First-principles data

Rh2Se3 [Pbcn] / r²SCAN / Rh 4d contribution to N(EF) in states per eV per Rh atom: 0.077 / Se 4p contribution to N(EF) in states per eV per Se atom: 0.045
perovskite neodymium scandate, conduction electrons / HSE / thermopower S with 1e+18 carriers/cm³ at 900 K: -816 uV/K / thermopower S with 1e+19 carriers/cm³ at 900 K: -617 uV/K / thermopower S with 1e+20 carriers/cm³ at 900 K: -419 uV/K / thermopower S with 1e+21 carriers/cm³ at 900 K: -222 uV/K
BaAgP [P63/mmc], electrons / HSE06 + SOC / thermopower S with 1e+18 carriers/cm³ at 900 K: -113 uV/K / thermopower S with 1e+19 carriers/cm³ at 900 K: -483 uV/K / thermopower S with 1e+20 carriers/cm³ at 900 K: -312 uV/K / thermopower S with 1e+21 carriers/cm³ at 900 K: -152 uV/K
α-germanium monotelluride [#160], applied [1-100]–[11-20] shear of +1.5% / HSE12 / computed smallest direct gap: 1.128 eV
phenakite-type lithium tetrafluoroberyllate, at a temperature of 300 K / r²SCAN / frequency at which the normalised accumulated lattice thermal conductivity reaches 50%: 55 cm-1 / frequency at which the normalised accumulated lattice thermal conductivity reaches 90%: 156 cm-1
Pt4Zn3Al [I4/mmm] / SevenNet-0 (machine-learned potential) / min. optical phonon freq. at Γ (imag. as negative): 54.31 cm-1
Al1 F1 Ge1 Sr1 [#129] / HSE06 + SOC / Seebeck coefficient S of the undoped material at room temperature: 35 uV/K / Seebeck coefficient S of the undoped material at 600 K: 50 uV/K / Seebeck coefficient S of the undoped material at 900 K: 51 uV/K
Sm2Si2O7 [P-1] / r²SCAN / stiffness coefficient c45: -1.7 GPa / stiffness coefficient c46: -14.4 GPa / stiffness coefficient c56: -3.3 GPa